Calculated properties

Formula & Space group & Functional & Optical absorption per unit volume of a small spherical particle in water between 400 and 700 nm [μm²/μm³] & Optical absorption per unit volume of a small spherical particle in water between 700 and 1350 nm [μm²/μm³] \\
\hline
orthorhombic BaCaPd$_2$Al$_4$ & Amm2, orthorhombic & r2SCAN & 24 & 7.2 \\
BaZnAsO & P-3m1 & r2SCAN & 4.6 & 0.73 \\
hexagonal Ti$_6$Sn$_2$As & P-62m, hexagonal & r2SCAN & 16 & 4.5 \\
tetragonal Mg$_2$PdPt$_3$Si$_4$ & P-4m2, tetragonal & r2SCAN & 23 & 5.8 \\
TiRhGa2 & Cmcm & r2SCAN & 13 & 5.1 \\
orthorhombic LaRhAu & Pmma, orthorhombic & r2SCAN & 14 & 5.1 \\
monoclinic YbBeH$_4$ & C2/c, monoclinic & r2SCAN & 13 & 10 \\
tetragonal V$_5$Mo$_4$Zn & P4/mmm, tetragonal & r2SCAN & 10 & 3.5 \\
cubic LaYRhIr & F-43m, cubic & r2SCAN & 17 & 5.8 \\
tetragonal BaNiPdSb$_2$ & I-4m2, tetragonal & r2SCAN & 25 & 7.8 \\
orthorhombic SrZr$_2$N$_3$ & Immm, orthorhombic & r2SCAN & 11 & 12 \\
W3Al4 & I4/mmm & r2SCAN & 8.4 & 7.0 \\
rhombohedral BaZrBi$_2$ & R-3m, rhombohedral & r2SCAN+rVV10 & 14 & 6.5 \\
Sc6As2Te3Se & C2/m & r2SCAN & 14 & 13 \\
WFeCo & Imma & r2SCAN & 10 & 3.8 \\
hexagonal La$_2$Mg$_6$Sn$_3$ & P-62m, hexagonal & r2SCAN & 12 & 2.8 \\
hexagonal Zr$_2$Cu$_3$Al & P6$_3$/mmc, hexagonal & r2SCAN & 19 & 4.5 \\
tetragonal MnFeAl & P4/nmm, tetragonal & r2SCAN & 18 & 5.4 \\
TiMnFeSi & F-43m & r2SCAN & 7.0 & 1.7 \\
orthorhombic CuSbSe$_3$ & Cmc2$_1$, orthorhombic & r2SCAN+rVV10 & 15 & 9.9 \\
tetragonal Ca$_2$AgSn$_2$ & P4/mbm, tetragonal & r2SCAN & 19 & 5.1 \\
tetragonal Mg$_4$Pd$_5$Ag & P4/mmm, tetragonal & r2SCAN & 27 & 4.5 \\
SrMgInSn2 & I-4m2 & r2SCAN & 9.6 & 4.9 \\
orthorhombic Au$_8$Zn$_2$Si & Immm, orthorhombic & r2SCAN & 22 & 2.8 \\
monoclinic ScZr$_2$Ti$_3$N$_6$ & C2/m, monoclinic & r2SCAN & 46 & 2.4 \\
rhombohedral Mg$_2$ZrCu$_9$ & R-3m, rhombohedral & r2SCAN & 22 & 3.0 \\
tetragonal Y$_4$AsS$_3$ & I4/mmm, tetragonal & r2SCAN & 40 & 7.0 \\
orthorhombic NiPd$_3$As$_2$ & Ibam, orthorhombic & r2SCAN & 18 & 6.9 \\
tetragonal Pd$_4$Pt$_4$Cu & I4/mmm, tetragonal & r2SCAN & 13 & 2.6 \\
rhombohedral Sr$_3$Mg$_2$Ag$_7$ & R-3m, rhombohedral & r2SCAN & 46 & 2.5 \\
tetragonal ordered RuSn$_{0.5}$Si$_{0.5}$ & P4/mmm, tetragonal & r2SCAN & 14 & 7.3 \\
monoclinic Pt$_5$Sn & C2/m, monoclinic & r2SCAN & 16 & 3.5 \\